DFT results

TlPaI₆ (No. 12) by r²SCAN → r2SCAN gap without the coupling 1.51 eV
FrHS2O7 (P-1) by r²SCAN → r2SCAN gap without the coupling 6.10 eV
BaPbGeS4 (P21/m) by r²SCAN → r2SCAN gap without the coupling 2.68 eV
Ba2SeS (R3m) by r²SCAN → r2SCAN gap without the coupling 2.47 eV
C8H16Cu4I4S4 (P4/n) by r²SCAN → r2SCAN gap without the coupling 1.77 eV
MgAl₂Te₄ (No. 166) by r²SCAN → r2SCAN gap without the coupling 1.13 eV
AgCuAl₂Te₄ (No. 121) by r²SCAN → r2SCAN gap without the coupling 1.05 eV